Computed values

compound; space group; method; result
Dy2ZrS5; Pnma; r²SCAN+rVV10; "volume of the unit cell 641.3 Å³; number of formula units Z 4"
Cs4AsI; C2/m; PBEsol; "volume of the conventional unit cell 672.0 Å³; number of atoms in the cell 12; volume per atom 56.00 Å³"
NbZrSi2O8; I-4m2; PBEsol; "unit cell volume 257.5 Å³; number of atoms in the cell 24; volume per atom 10.73 Å³"
Sc7V9O24; P1; r2SCAN; "volume of the unit cell 439.6 Å³; number of atoms in the cell 40"
LaCuTc2O6; R32; r²SCAN+rVV10; "volume of the unit cell (hexagonal axes, Z = 3) 346.5 Å³; volume per atom 11.55 Å³"
CdSn4S5; I4/mmm; PBEsol; conventional cell volume (20 atoms) 462.4 Å³
Th2GeN6Te; R-3; r2SCAN; unit-cell volume (hexagonal axes, 30 atoms) 372.0 Å³
B1 strontia; -; MACE-MPA-0 (machine-learned potential); "cell volume V 140.4 Å³; number of atoms in the cell 8; volume per atom 17.55 Å³"
Rb2NaYCl6; Fm-3m; r2SCAN; "cell volume V 1204 Å³; number of atoms in the cell 40; volume per atom 30.09 Å³"
YAg2B2C; I4/mmm; LDA; "unit cell volume 156.8 Å³; number of formula units Z 2"
KBS2 (potassium metathioborate); R-3c; r2SCAN; "cell volume (hexagonal axes) 1789 Å³; number of atoms in the cell 72"
EuLi4P3; P4/mmm; PBEsol; unit cell volume (8 atoms) 131.4 Å³
Cu3AlGa2O6; C2/m; r2SCAN; "cell volume (Z = 2) 254.7 Å³; volume per atom 10.61 Å³"
ordered ZnSe0.5Te0.5; P3m1; Stillinger-Weber (force field); unit cell volume (4 atoms) 102.6 Å³
Ti4Ni7Ga2; Pbam; PBE; "unit cell volume (26 atoms) 340.1 Å³; volume per atom 13.08 Å³"
IrRhAl2; P4/mmm; r2SCAN; "unit-cell volume 53.23 Å³; number of atoms in the cell 4"